{"formula": "amorphous aluminum-silicon-oxygen (25 at.% Al, 12.5 at.% Si and 62.5 at.% O)", "case": "Cu interstitial (Cu_i)", "xc": "HSE06", "remark": "this method failed its lab check; a learned potential made the glass; HSE06 spreads holes too much in silica", "site-to-site spread (1σ) of the (+2/+1) transition level above the valence band maximum [eV]": 0.32, "site-to-site spread (1σ) of the (+1/0) transition level above the valence band maximum [eV]": 0.33, "site-to-site spread (1σ) of the (0/-1) transition level above the valence band maximum [eV]": 0.60, "site-to-site spread (1σ) of the (+1/-1) transition level above the valence band maximum [eV]": 0.31}
{"formula": "amorphous aluminum-hafnium-oxygen (25 at.% Al, 12.5 at.% Hf and 62.5 at.% O)", "case": "holes trapped by the film itself", "xc": "HSE06", "remark": "this method failed its lab check; a learned potential made the glass", "site-to-site spread (1σ) of the (+2/+1) transition level above the valence band maximum [eV]": 0.42, "site-to-site spread (1σ) of the (+1/0) transition level above the valence band maximum [eV]": 0.22, "site-to-site spread (1σ) of the (+2/0) transition level above the valence band maximum [eV]": 0.18}
{"formula": "amorphous silicon-nitrogen-oxygen (40 at.% Si, 40 at.% N and 20 at.% O)", "case": "S substitutional on N (S_N)", "xc": "HSE06", "remark": "this method failed its lab check in oxides; a learned potential made the glass; the carrier often lies away from the defect; often metastable", "site-to-site spread (1σ) of the (+2/+1) transition level above the valence band maximum [eV]": 0.28}
{"formula": "amorphous SnO2", "case": "interstitial Ag", "xc": "HSE06", "remark": "this method failed its lab check; a learned potential made the glass", "site-to-site spread (1σ) of the (+2/+1) transition level above the valence band maximum [eV]": 0.41}
{"formula": "amorphous In2O3", "case": "Ca on In's site", "xc": "HSE06", "remark": "this method failed its lab check; a learned potential made the glass", "site-to-site spread (1σ) of the (0/-1) transition level above the valence band maximum [eV]": 0.20}
{"formula": "amorphous tantalum-oxygen (28.6 at.% Ta and 71.4 at.% O)", "case": "Cu substitutional on Ta (Cu_Ta)", "xc": "HSE06", "remark": "this method failed its lab check; a learned potential made the glass; often metastable", "site-to-site spread (1σ) of the (-1/-2) transition level above the valence band maximum [eV]": 0.29}
{"formula": "amorphous aluminum-oxygen (40 at.% Al and 60 at.% O)", "case": "Pd substitutional on Al (Pd_Al)", "xc": "HSE06", "remark": "this method failed its lab check; a learned potential made the glass", "site-to-site spread (1σ) of the (+1/0) transition level above the valence band maximum [eV]": 0.34, "site-to-site spread (1σ) of the (0/-1) transition level above the valence band maximum [eV]": 0.49, "site-to-site spread (1σ) of the (-1/-2) transition level above the valence band maximum [eV]": 0.67, "site-to-site spread (1σ) of the (-2/-3) transition level above the valence band maximum [eV]": 0.59, "site-to-site spread (1σ) of the (-1/-3) transition level above the valence band maximum [eV]": 0.47}
{"formula": "amorphous lanthanum-aluminum-oxygen (20 at.% La, 20 at.% Al and 60 at.% O)", "case": "P substitutional on Al (P_Al)", "xc": "HSE06", "remark": "this method failed its lab check; a learned potential made the glass; the carrier often lies away from the defect", "site-to-site spread (1σ) of the (+2/+1) transition level above the valence band maximum [eV]": 0.21, "site-to-site spread (1σ) of the (+1/0) transition level above the valence band maximum [eV]": 0.63}
{"formula": "amorphous titanium-oxygen (33.3 at.% Ti and 66.7 at.% O)", "case": "Ga substitutional on Ti (Ga_Ti)", "xc": "HSE06", "remark": "this method failed its lab check; a learned potential made the glass; the carrier often lies away from the defect", "site-to-site spread (1σ) of the (0/-1) transition level above the valence band maximum [eV]": 0.09, "site-to-site spread (1σ) of the (-1/-2) transition level above the valence band maximum [eV]": 0.09, "site-to-site spread (1σ) of the (-2/-3) transition level above the valence band maximum [eV]": 0.13, "site-to-site spread (1σ) of the (-1/-3) transition level above the valence band maximum [eV]": 0.09}
{"formula": "amorphous scandium-oxygen (40 at.% Sc and 60 at.% O)", "case": "Yb substitutional on Sc (Yb_Sc)", "xc": "HSE06", "remark": "this method failed its lab check; a learned potential made the glass; the carrier often lies away from the defect", "site-to-site spread (1σ) of the (+1/0) transition level above the valence band maximum [eV]": 0.17}
{"formula": "amorphous SrTiO3", "case": "In on Ti's site", "xc": "HSE06", "remark": "this method failed its lab check; a learned potential made the glass", "site-to-site spread (1σ) of the (0/-1) transition level above the valence band maximum [eV]": 0.23, "site-to-site spread (1σ) of the (-2/-3) transition level above the valence band maximum [eV]": 0.57, "site-to-site spread (1σ) of the (-1/-3) transition level above the valence band maximum [eV]": 0.27}
{"formula": "amorphous hafnium-silicon-oxygen (16.7 at.% Hf, 16.7 at.% Si and 66.7 at.% O)", "case": "Co substitutional on Si (Co_Si)", "xc": "HSE06", "remark": "this method failed its lab check; a learned potential made the glass", "site-to-site spread (1σ) of the (+1/0) transition level above the valence band maximum [eV]": 0.43, "site-to-site spread (1σ) of the (0/-1) transition level above the valence band maximum [eV]": 0.43, "site-to-site spread (1σ) of the (-1/-2) transition level above the valence band maximum [eV]": 0.43, "site-to-site spread (1σ) of the (-2/-3) transition level above the valence band maximum [eV]": 0.34, "site-to-site spread (1σ) of the (+1/-1) transition level above the valence band maximum [eV]": 0.16}